AgCu in Pmmn, no. 59 by PET-OMat-S (machine-learned potential) → lowest optical-branch frequency at the BZ center (negative for an imaginary mode) 63.95 cm^-1
Cd2GeSiN4 in I-4, no. 82 by PET-OMAD-S (machine-learned potential) → B_0 167 GPa
zinc metavanadate in C2, no. 5, +1.5% biaxial strain in the (100) plane by GGA-PBEsol → unit-cell edge length b 3.660 Å, c 6.838 Å, crystal density 3.520 g/cc, average nearest-neighbor distance 1.738 Å, minimum first-shell distance around O 1.652 Å, largest O–ligand distance in the first coordination shell 1.972 Å
interface of β-In0.25Ga1.75O3 with β-Al0.25In0.25Ga1.5O3, pseudomorphic on β-Ga2O3(001) by a dielectric-dependent hybrid with spin–orbit coupling (remark: this method failed a lab check: barrier for holes) → VBO (β-In0.25Ga1.75O3 relative to β-Al0.25In0.25Ga1.5O3) 0.0101 eV
Si2ON2 in Cmc21, Sb on Si's site, in the growth that favours it most by r²SCAN with HSE06 band edges (remark: further charges may be stable) → formation energy ΔE_f with the Fermi level at the center of the bandgap 4.92 eV
Sc2Cu2Ra4O9 in Fmmm, no. 69 by r²SCAN → minimum Cu–O interatomic distance 1.81 Å, minimum Sc–O interatomic distance 2.10 Å, minimum Ra–O interatomic distance 2.78 Å
Co0.25Sc0.75Pt3 in Pm-3m, no. 221, random solid solution by r²SCAN → mixing enthalpy 20.3 meV/atom, interaction parameter Ω 0.432 eV per shared site, total spin moment per atom 0.21 μ_B/atom, crystal density 17.02 g/cc, excess volume relative to Vegard's law 0.2 %
AlNb6Ta in R-3m, no. 166 by r²SCAN → electrical resistivity at 300 K 39.8 micro-ohm cm
ZnBaOSe in P6_3mc, no. 186 by r²SCAN → electric field gradient (EFG) V_zz at barium nuclei 11.0 ×10²¹ V/m², asymmetry parameter η of the Ba EFG tensor 0.00, abs(C_Q) for Ba 62.7 MHz, highest NQR transition frequency for Ba 31.4 MHz, electric field gradient (EFG) V_zz at zinc nuclei -7.18 ×10²¹ V/m², asymmetry parameter η of the Zn EFG tensor 0.00
Ge3Sn4 in P-3m1, no. 164 by DFT-LDA → density of states within about 0.2 eV of the Fermi energy 0.502 states/eV per atom
MoW5V2 in Pbam, no. 55 by r²SCAN → imaginary part of the interband dielectric function at 0.5 eV 33, imaginary part of the interband dielectric function at 0.75 eV 31, imaginary part of the interband dielectric function at 1 eV 35, imaginary part of the interband dielectric function at 1.25 eV 35, imaginary part of the interband dielectric function at 1.5 eV 32, imaginary part of the interband dielectric function at 2 eV 24
Pt2ZrSc in Amm2, no. 38 by r²SCAN → 400–700 nm absorption cross section per volume of a sphere in water in the small-particle limit 15 μm²/μm³, 700–1350 nm absorption cross section per volume of a sphere in water in the small-particle limit 6.4 μm²/μm³
trigonal CaMg2Sb2(0001)/trigonal CaMg2N2(0001) by r²SCAN+rVV10 → work of separation 0.91 J m-2, smallest cross-interface atomic separation 2.13 Å, interface dipole potential 1.06 eV
BaBiSbO6 in P-31c, at 600 K by r²SCAN → lattice thermal conductivity 2.4 W/mK, isotopically pure lattice thermal conductivity 2.4 W/mK, lattice thermal conductivity including grain-boundary scattering (100 nm grains) 2.0 W/mK, lattice thermal diffusivity 1.0 mm²/s, ρc_v 2.32 MJ/(m³ K), C_v-weighted anharmonic phonon linewidth as % of frequency 2.7
distrontium stannate in P4_2/ncm, no. 138, at 300 K by r²SCAN → lattice thermal conductivity 2.4 W/mK, isotopically pure lattice thermal conductivity 2.4 W/mK, lattice thermal conductivity including grain-boundary scattering (100 nm grains) 2.1 W/mK, lattice thermal diffusivity 1.0 mm²/s, ρc_v 2.32 MJ/(m³ K), C_v-weighted anharmonic phonon linewidth as % of frequency 4.3
Zn2La3 in P4/mmm, no. 123 by r²SCAN → density of states at the Fermi level 0.94 per eV per atom
ScPdYSe3 in Cmcm, no. 63 by r²SCAN → minimum Pd–Se interatomic distance 2.50 Å, minimum Sc–Se interatomic distance 2.78 Å, minimum Y–Se interatomic distance 2.87 Å
Zn4PbTe2Se3 in Cm, no. 8 by r²SCAN (remark: without LO-TO splitting) → highest Γ-point phonon frequency 218 cm^-1
1T-zirconium(IV) selenide by rev-vdW-DF2 → E_f -1.37 eV atom⁻¹
NiAs-type PtSb by r²SCAN → resistivity at 300 K with current parallel to a 17 micro-ohm cm, resistivity ρ_c at T = 300 K 21 micro-ohm cm
ZnCo3Y4 in Pmm2, no. 25, +1% biaxial strain in the (010) plane by WC → density of states within about 0.2 eV of the Fermi energy 1.028 states/eV per atom, spin polarization near the Fermi level -23.78 %, maximum local spin moment 0.705 μB
NpB12 in Fm-3m by GGA-PBEsol → lattice parameter a 7.413 Å, crystal density 5.980 g/cc
Pd7La3Sb4 in C2/m, no. 12 by r²SCAN → E_f -0.96 eV atom⁻¹
ZnCdTe2 in P-4m2, no. 115, hole-type charge carriers by PBEsol on HSE06 bands with spin–orbit coupling → a-axis drift mobility (300 K) 180 cm² V⁻¹ s⁻¹, carrier drift mobility in the c direction at 300 K 120 cm² V⁻¹ s⁻¹